C3H4Cl2N4O4 in Cc was studied in r2SCAN+rVV10 shifted to the HSE06 gap, where its onset of direct absorption at 1 per μm equals 3.23 eV, its calculated onset above band gap equals 0.05 eV, its onset of direct absorption at 10 per μm equals 3.57 eV, its direct absorption at 589 nm equals 0.00 per μm and its efficiency of an ideal solar cell 0.5 μm thick by direct absorption equals 2.1 %.